Calculated properties

- AcLaTl2Te3Se (space group P1): DFT (PBEsol) energy relative to the Pm ordering -2.987 meV per atom